Within r2SCAN meta-GGA, BaTiRhP2 (I-4m2) is found to have a volume of the conventional unit cell of 208.4 Å³, a number of formula units Z of 2 and a volume per atom of 20.84 Å³. SnGe$_{4}$Se$_{5}$ (Immm, no. 71) was studied in DFT (PBEsol), where its volume of the conventional unit cell (20 atoms) equals 448.7 Å³ and its volume per atom equals 22.44 Å³. InGa2AlO6 (Cm) was studied in SevenNet-0 (machine-learned potential), where its volume of the conventional unit cell equals 229.4 Å³ and its number of atoms in the cell equals 20. URhGa$_{5}$ (P4/mmm, no. 123) was studied in MACE-MPA-0 (machine-learned potential), where its volume of the conventional unit cell equals 128.6 Å³ and its number of formula units Z equals 1.